- AgCoS2 (space group P63/mmc): r2SCAN theoretical Eg^dir 1.11 eV
- Co2BiRbCl8 (space group R-3): r2SCAN+U+rVV10 me* (DOS) 17 m_e, effective density of states in the conduction band at 300 K 1.8e+21 per cm³, energy distance to the next-lowest conduction band with the same spin orientation 0.19 eV, mh* 11 m_e, density of states effective mass of holes 13 m_e, effective density of states at the valence band edge at 300 K 1.2e+21 per cm³
- Ra2NaO6Br (space group Fm-3m): PBEsol lowest optical phonon frequency at Γ (imaginary shown as negative) 91.37 cm⁻¹
- LaBiCu2O2S2 (space group P4mm), Sn on Bi's site, in the growth that favours it most: r2SCAN with HSE06 band edges defect formation enthalpy with the Fermi energy at midgap 1.52 eV
- MgAgAs-type PbAuY, conduction-band electrons: HSE06+SOC thermoelectric power at 600 K and a carrier density of 1e+18 cm⁻³ -40 μV K⁻¹, thermoelectric power at 600 K and a carrier density of 1e+19 cm⁻³ -45 μV K⁻¹, thermoelectric power at 600 K and a carrier density of 1e+20 cm⁻³ -82 μV K⁻¹, thermoelectric power at 600 K and a carrier density of 1e+21 cm⁻³ -69 μV K⁻¹
- CrV12Ge3 (space group Pmmm): r2SCAN volume 13.2 Å^3/atom
- PuRbO4 (space group P21/c): HSE06 theoretical energy band gap 3.20 eV
- Zn11IrMg17 (space group Cm): r2SCAN number of electrons in occupied 5d states per Ir atom 8.7, EF-referenced center of mass of the occupied Ir 5d partial DOS -2.53 eV, number of electrons in occupied 3d states per Zn atom 10, EF-referenced center of mass of the occupied Zn 3d partial DOS -7.64 eV
- Ag6NiMn (space group I4/mmm), at 12 GPa: r2SCAN density of states within about 0.4 eV of the Fermi energy 0.439 states/eV per atom, maximum spin magnetic moment on a single atom 4.102 Bohr magnetons
- GaNaRb4P2 (space group Ibam): PBEsol elastic shear modulus 5 GPa, Young's modulus of elasticity 12 GPa
- LaGeSe3 (space group P21/c): r2SCAN+rVV10 heat of formation -1.34 eV/atom
- GaTiCo2 (space group P4/mmm): r2SCAN optical reflectivity R at 450 nm 55 %, optical reflectivity R at 550 nm 56 %, optical reflectivity R at 633 nm 52 %, optical reflectivity R at 650 nm 51 %
- Mg2Si5N8 (space group Cc): HSE06 lattice contribution to the a-axis thermal conductivity at 300 K (HSE06 + BTE) 11.49 W/m-K, BTE-calculated LTC along the b axis at 300 K using HSE06 7.87 W/m-K, BTE-predicted c-direction phonon thermal conductivity κph at 300 K in HSE06 13.55 W/m-K, thermal-conductivity-weighted median phonon mean free path at 300 K from HSE06 BTE calculations 190.5 nm, average isotopically pure lattice thermal conductivity at 300 K (BTE, HSE06) 10.77 W/m-K, four-phonon scattering fraction for heat-carrying phonons at 300 K (BTE, HSE06) 7.9 %
- ZnGeSe2 (space group P3m1): r2SCAN+rVV10 and r2SCAN C11 104 GPa, C12 37.7 GPa, C13 31.1 GPa, C33 72.0 GPa, C44 24.8 GPa, C14 11.2 GPa
- Ag2ScY3 (space group P4/mmm): PET-OMat-S (machine-learned potential) heat of formation -0.20 eV/atom
- AuLuSi (space group P-6m2): HSE06+SOC undoped thermopower at 300 K with ∇T along a 0 μV K⁻¹, undoped thermopower at 600 K with ∇T along a 0 μV K⁻¹, undoped thermopower at 900 K with ∇T along a -2 μV K⁻¹, Seebeck tensor component Scc at 300 K without doping -39 μV K⁻¹, Seebeck tensor component Scc at 600 K without doping -66 μV K⁻¹, Seebeck tensor component Scc at 900 K without doping -84 μV K⁻¹